Simulation summary

Calculations on orthorhombic Ca<sub>2</sub>SnO<sub>4</sub>(010) with a cubic RbF(100) overlayer with r2SCAN+rVV10 with HSE06 band edges yield a valence offset (film less substrate) of -2.80 eV and a conduction offset (film less substrate) of 0.463 eV.
Calculations on cubic InP(111)B with an orthorhombic PbBr<sub>2</sub>(001) overlayer with r2SCAN+rVV10 with HSE06 band edges yield a valence offset (film less substrate) of -2.39 eV.
With r2SCAN+rVV10 with HSE06 band edges, we obtain for tetragonal PbTiO<sub>3</sub>(100) with a tetragonal BaMoO<sub>4</sub>(001) overlayer a valence offset (film less substrate) of -2.63 eV and a conduction offset (film less substrate) of 0.0330 eV.
With r2SCAN+rVV10 with HSE06 band edges, we obtain for tetragonal CaHI(001) with a cubic YN(100) overlayer a valence offset (film less substrate) of 2.33 eV and a conduction offset (film less substrate) of -0.52 eV.
Calculations on orthorhombic PbBi<sub>2</sub>S<sub>4</sub>(001) with a tetragonal AlInP<sub>2</sub>(100) [zincblende (110)] overlayer with r2SCAN+rVV10 with HSE06 band edges yield a valence offset (film less substrate) of -0.09 eV.
Calculations on orthorhombic RuSb<sub>2</sub>(010) with an orthorhombic Ca<sub>3</sub>AsN(110) overlayer with r2SCAN+rVV10 with HSE06 band edges yield a valence offset (film less substrate) of 0.404 eV and a conduction offset (film less substrate) of 1.51 eV.
Calculations on cubic InAs(100) with a monoclinic Ga<sub>2</sub>O<sub>3</sub>(100) overlayer with r2SCAN+rVV10 with HSE06 band edges yield a valence offset (film less substrate) of -3.15 eV and a conduction offset (film less substrate) of 0.723 eV.
With r2SCAN+rVV10 with HSE06 band edges, we obtain for tetragonal Pb<sub>2</sub>ZrTiO<sub>6</sub>(110) [perovskite (100)] with a cubic NaCl(110) overlayer a valence offset (film less substrate) of -1.57 eV.
With r2SCAN+rVV10, we obtain for tetragonal AgInS<sub>2</sub>(110) with a cubic BeTe(110) overlayer, lattice match 2 (remark: this method missed its lab check) a valence offset (film less substrate) of 0.16 eV and a conduction offset (film less substrate) of 1.40 eV.
Measurements on the interface of InP with InAs find a conduction band offset of 0.5 eV (InP's edge is the higher). With r2SCAN+rVV10 with dielectric-dependent hybrid r2SCAN band edges, we obtain for cubic InAs(110) with a cubic InP(110) overlayer, lattice match 2 (remark: this method missed its lab check) a valence offset (film less substrate) of -0.49 eV and a conduction offset (film less substrate) of 0.76 eV.
With r2SCAN+rVV10 with HSE06 band edges, we obtain for orthorhombic Sr<sub>3</sub>As<sub>4</sub>(110) with a cubic BaO(100) overlayer a valence offset (film less substrate) of -1.75 eV and a conduction offset (film less substrate) of 0.344 eV.
Calculations on cubic Tl2PtCl6(110) on top of tetragonal SnO2(110) with r2SCAN+rVV10 with HSE06 band edges yield a valence offset (film less substrate) of 1.51 eV and a conduction offset (film less substrate) of 1.21 eV.
Calculations on orthorhombic MgTi<sub>2</sub>O<sub>5</sub>(001) with a cubic BN(110) overlayer with r2SCAN+rVV10 with HSE06 band edges yield a valence offset (film less substrate) of 2.11 eV and a conduction offset (film less substrate) of 3.45 eV.
Calculations on P21/m Zn3Mo2O9(001) on Pm-3m K3OI(100) with r2SCAN+rVV10 with HSE06 band edges yield a valence offset (film less substrate) of -1.85 eV and a conduction offset (film less substrate) of 0.20 eV.
With r2SCAN+rVV10 with HSE06 band edges, we obtain for cubic Na<sub>2</sub>Te(111) with a trigonal MgBr<sub>2</sub>(0001) overlayer a valence offset (film less substrate) of -3.56 eV and a conduction offset (film less substrate) of -0.819 eV.
With r2SCAN+rVV10 with HSE06 band edges, we obtain for cubic BeTe(110) with a trigonal Cs<sub>2</sub>PtC<sub>2</sub>(10-10) overlayer a valence offset (film less substrate) of 2.04 eV and a conduction offset (film less substrate) of 1.17 eV.